Crystal; Symmetry; Case; Functional; Result
In2 S5 Zn2; P63mc; -; r²SCAN+rVV10; "G 24 GPa; Young's modulus 64 GPa"
Ni1 Rh1 Si2 Sr1; I-4m2; -; r²SCAN; spin polarization of the density of states at the Fermi level -12 %
Fr4AmO4; C2/m; -; r²SCAN+rVV10 shifted to the HSE06 gap; "na(589 nm) 2.02; refractive index nb at 589 nm 2.15; refractive index at 589 nm normal to the ab plane 2.23"
Mg2SnSiN4; I-42m; holes; HSE06 + spin-orbit coupling; "Seebeck coefficient at 600 K and a carrier concentration of 1e+18 cm⁻³ 692 μV/K; Seebeck coefficient at 600 K and a carrier concentration of 1e+19 cm⁻³ 494 μV/K; Seebeck coefficient at 600 K and a carrier concentration of 1e+20 cm⁻³ 296 μV/K; Seebeck coefficient at 600 K and a carrier concentration of 1e+21 cm⁻³ 106 μV/K"